DFT results

Within r2SCAN with HSE06 band edges, a N atom occupying an O lattice site in Ba4Zr3O10 (I4/mmm, no. 139) (4c site (0, 0.5, 0), most favorable growth conditions for this defect) (remark: further charges may be stable) is found to have a formation energy in the +3 charge state with the Fermi level at the valence band maximum of -2.51 eV, a formation energy in the 0 charge state with the Fermi level at the valence band maximum of 1.88 eV and a formation energy in the -1 charge state with the Fermi level at the valence band maximum of 3.86 eV.
Within Boltzmann equation in r2SCAN+U, Zn2Mo3O8 (P63mc, no. 186) is found to have a κC/(κP + κC) at T = 300 K (r2SCAN+U phonon BTE) of 3.37 %, a κ_lat anisotropy (most conductive over least conductive direction) at T = 300 K calculated with r2SCAN+U of 1.6, a lowest directional κL at 300 K (r²SCAN+U) of 7.12 W/mK, a mode-averaged phonon linewidth normalized by frequency at 300 K in r2SCAN with a Hubbard U correction of 1.3 % and a κl,avg (300 K, phonon BTE, r2SCAN+U) of 9.95 W/mK.
C12H20F2GeN2O2 (C2/c, no. 15) was studied in r2SCAN+rVV10, where its absolute value of the nuclear quadrupole coupling constant of germanium equals 125 MHz, its highest zero-field quadrupole resonance frequency of the Ge nuclei equals 20.8 MHz, its Vzz at the O nucleus equals -10.5 ×10²¹ V/m², its asymmetry parameter η of the O EFG tensor equals 0.94, its absolute value of the nuclear quadrupole coupling constant of oxygen equals 6.52 MHz and its highest zero-field quadrupole resonance frequency of the O nuclei equals 1.74 MHz.
Within r2SCAN meta-GGA, LaAuGa6 (P4/mmm) (+2% biaxial strain in the (100) plane) is found to have a lowest Γ-point phonon frequency excluding acoustic modes (imaginary reported as negative) of 48.65 cm-1.
La2P4O13 (C2/c) was studied in HSE06 hybrid DFT, where its calculated direct band gap equals 7.24 eV and its calculated Eg (with SOC) equals 7.20 eV.
Within r2SCAN meta-GGA, AgZn3InS5 (P1, no. 1) is found to have a distance to the convex hull of 15 meV per atom, a cohesive energy Ec of 3.25 eV/atom and a density of 4.48 g/cc.
Within r2SCAN meta-GGA, FrHF3 (P21/c, no. 14) is found to have a Vzz at the Fr nucleus of -3.95 ×10²¹ V/m², an asymmetry parameter η of the Fr EFG tensor of 0.83, a Vzz at the H nucleus of 1.06 ×10²¹ V/m², an asymmetry parameter η of the H EFG tensor of 0.06, an absolute value of the nuclear quadrupole coupling constant of hydrogen of 0.073 MHz and a highest zero-field quadrupole resonance frequency of the H nuclei of 0.056 MHz.
Ruddlesden-Popper Ba2ZrO4 (I4/mmm, no. 139) (under uniaxial strain of +2% in the [001] direction) was studied in OFR2, where its E_onset (α = 10 μm⁻¹) equals 4.215 eV, its reflectivity at 589 nm equals 14.44 %, its RI at 589 nm equals 2.226, its 589 nm extinction coefficient equals 0.000, its RI at 193 nm equals 2.165 and its 193 nm extinction coefficient equals 1.101.